First-principles data

Cr₆C₃N (R3) by DFT (r2SCAN) -> energy above hull 110 meV/atom, cohesive energy 4.92 eV/atom, states at Fermi level 0.50 per eV per atom, unenhanced Sommerfeld coefficient 11.8 mJ/(mol K²), density 6.15 g/cm³